Sn2IrEu (space group Cmcm)
functional: DFT-r2SCAN
largest on-site spin moment (sphere-integrated): 6.77 μB

IrSnCa2O6 (space group P21/c)
functional: DFT-r2SCAN
largest on-site spin moment (sphere-integrated): 0.45 μB
energy change from the most favourable altermagnetic order to the most favourable competing order: -7.4 meV per magnetic atom

In5Sc4Y (space group P4/mmm)
functional: DFT-r2SCAN
largest on-site spin moment (sphere-integrated): 0.36 μB

CrUB4 (space group Pbam)
functional: DFT-r2SCAN
largest on-site spin moment (sphere-integrated): 1.37 μB
mean spin splitting ⟨ΔEs⟩ of the filled bands (topmost 1 eV): 0.025 eV
avg. spin splitting (CBM to CBM + 1 eV): 0.021 eV
maximum spin polarisation of the current: 29 %
energy change from the most favourable altermagnetic order to the most favourable competing order: 3.4 meV per magnetic atom

GaMnCr4 (space group C2/m)
functional: DFT-r2SCAN
largest on-site spin moment (sphere-integrated): 3.41 μB

Mn4Sr3Ge4 (space group I-43m)
functional: DFT-r2SCAN
largest on-site spin moment (sphere-integrated): 3.71 μB
energy change from the most favourable altermagnetic order to the most favourable competing order: -58 meV per magnetic atom

ScZrCo (space group Cm)
functional: DFT-r2SCAN
largest on-site spin moment (sphere-integrated): 0.98 μB

Cu2CeGe2 (space group I4/mmm)
functional: DFT-r2SCAN
largest on-site spin moment (sphere-integrated): 0.89 μB
lab value: ordered moment 0.74 μB (ThCr2Si2 type, for Ce, incommensurate modulated order, neutron powder diffraction)